| formula | space group | case | method | remark | result | experimental value |
|---|---|---|---|---|---|---|
| N-phase NaNbO3 | - | - | DFT-r2SCAN | - | ordinary refractive index 2.211; refractive index for light polarized along the c axis 2.131 | - |
| MoO3 | Pc, monoclinic | - | r2SCAN+rVV10 | - | elastic constant C44 19.9 GPa; elastic constant C55 45.9 GPa; elastic constant C66 51.6 GPa; elastic constant C15 3.7 GPa; elastic constant C25 -1.2 GPa; elastic constant C35 0.0 GPa | - |
| LiCo2Ni5 | Fmm2 | neutral Ni vacancy | DFT-r2SCAN | - | change in total cell magnetization due to one vacancy -0.63 μB | - |
| Pd7Sb | Fm-3m, cubic | - | DFT-HSE06 | - | N(E) within ~0.2 eV of E_F 0.750 states/eV per atom; shear modulus (VRH average) 29.28 GPa; Hill Young's modulus E_H 83.10 GPa; elastic stiffness constant C11 184.6 GPa; elastic stiffness constant C12 164.8 GPa; elastic stiffness constant C44 58.07 GPa | - |
| AgHf3 | P4/mmm, tetragonal | - | DFT-r2SCAN | - | bulk resistivity × MFP, c direction 25.22 10⁻¹⁶ Ω m² | - |
| AuPd6Zn2 | P4_2/mnm, tetragonal | - | DFT-r2SCAN | - | elastic constant C11 254 GPa; elastic constant C12 108 GPa; elastic constant C13 150 GPa; elastic constant C33 193 GPa; elastic constant C44 69.6 GPa; elastic constant C66 18.3 GPa | - |
| O5Ta2 | C2/m, monoclinic | - | DFT-r2SCAN | doubtful: a label or description may not fit the structure that was computed | static dielectric constant 17.9 | O5Ta2 (amorphous): static permittivity 23 |
| CsGdO8Se2 | P-3, trigonal | - | DFT-r2SCAN | - | Gd NQCC (absolute value) 182 MHz; Gd NQR frequency ν_NQR (highest line) 91.0 MHz; zz component of the Se electric-field-gradient tensor in its principal axis system -6.22 ×10²¹ V/m²; Se quadrupolar asymmetry parameter η_Q 0.00 | - |
| DyMoB4 | Pbam | - | DFT-r2SCAN | 4f levels left out | E_above_hull 0.0 meV per atom; ρ 7.92 g cm⁻³ | - |
| SiS2-type BeCl2 | - | electron self-trapping | r2SCAN+rVV10 | - | energy gain of the trapped state over the delocalized state 0.83 eV; level position below the CBM 4.01 eV; lattice deformation energy 3.18 eV | - |
| Cs6CmS4 | P6_3mc, hexagonal | - | r2SCAN+rVV10 | - | absolute local spin moment on curium including SOC 6.45 μB | - |
| KSiAsTe | Pca21 | - | the study of doping limits (r2SCAN, against HSE06's band edges) | - | depth of the n-type pinning level below the bottom of the conduction band 0.29 eV | - |
| Al2HfPd3(10-10) | P-3m1, trigonal | 7.7 Å thin film | DFT-r2SCAN | - | N(E) within ~0.2 eV of E_F 0.515 states/eV per atom | - |
| Co6NiPt5 | Immm | - | DFT-r2SCAN | - | atomic volume 12.9 A^3/atom | - |
| CoNi3Pt2 | Pmmm, orthorhombic | under 4 GPa | DFT (LDA) | - | N(E) within ~0.2 eV of E_F 1.440 states/eV per atom; spin polarization near the Fermi level -51.54 %; largest single-site spin moment (m_max) 1.780 μB | - |
| Ra3SrBi2O9 | P-3m1 | - | DFT-HSE06 | - | calculated lowest direct bandgap 1.32 eV; calculated electronic band gap E_g with SOC included 1.25 eV; calculated minimum direct band gap with spin-orbit coupling 1.25 eV | - |
| Be4B | P4/nmm | - | DFT-r2SCAN | - | interband part of Im ε(ω) at a photon energy of 3 eV 12; interband part of Im ε(ω) at a photon energy of 5 eV 12 | - |
| Sn2WO5 | P21/c | (010) surface, ending in O over Sn, from the bulk band edges | r2SCAN+rVV10 | - | valence band maximum below the vacuum level 6.20 eV | - |
| IrSiZr | Pnma, orthorhombic | - | PBEsol with spin–orbit coupling | - | ħω_max 52 meV | - |
| O8P2Sr3 | Cmce, orthorhombic | - | DFT-HSE06 | - | calculated lowest direct bandgap 6.45 eV; calculated electronic band gap E_g with SOC included 6.45 eV | - |
| Bi2CaO6Sn | R3, rhombohedral | under uniaxial strain of +1% in the [11-20] direction, other dimensions fixed | AM05 | - | calculated VBM–CBM gap 3.08 eV | - |
| non-crystalline Si34Zr66 | - | - | DFT-r2SCAN | a learned potential made the glass; this method failed its lab check | thermal conductivity k at room temperature 4.18 W/(m K); charge-carrier thermal conductivity at room temperature 3.67 W/(m K); phonon contribution to the thermal conductivity at room temperature 0.50 W/(m K) | - |
| hexagonal Ge2Sb2Te5 | P-3m1 | Sb vacancy, in the growth that favours it most | r2SCAN+rVV10 with HSE06 band edges | - | formation energy (E_F = E_g/2) -0.79 eV | - |
| BaF6FeZn | P312, trigonal | - | TPSS | - | calculated VBM–CBM gap 0.64 eV | - |